Crystal	Space group	Functional	Remark	Result
LaAu3Zn2	Cmcm	DFT (r2SCAN)	-	total magnetic moment 0.00 μB per formula unit
cubic titanium disilicide (TiSi2)	#225	vdW-DF-cx	-	total magnetic moment per formula unit 0.36 μB
monoclinic Ni3 Pt2	#6	DFT-PBEsol	-	total magnetic moment per formula unit 2.63 μB
rhombohedral Co1 Mn1 O6 Ti2	#146	DFT-PBE	not the ground state	magnetic moment per formula unit 7.31 μB
RuFeCoSi	F-43m	DFT (LDA)	-	net magnetic moment 4.25 μB/formula unit
tetragonal As1 Mn3 Pd1	#115	DFT (r2SCAN)	-	net moment per formula unit 0.00 μB
Mn3Ga	Pmm2	DFT (r2SCAN)	another spin order may be lower	magnetic moment 10.85 μB per formula unit
orthorhombic strontium orthosilicate (Sr2SiO4)	#62	DFT (r2SCAN)	-	magnetic moment 0.00 μB/formula unit
HgCdO2	C2/m	DFT (r2SCAN)	-	magnetic moment per formula unit 0.00 μB
ikunolite (Bi4S3)	#166	optB86b-vdW	-	net moment per formula unit 0.00 μB
orthorhombic Cd1 N16 Nb15	#42	DFT (r2SCAN)	-	total spin moment 0.00 μB/formula unit
hexagonal Bi1 Hg1 Pt2	#187	r2SCAN+rVV10	-	total magnetic moment per formula unit 0.00 μB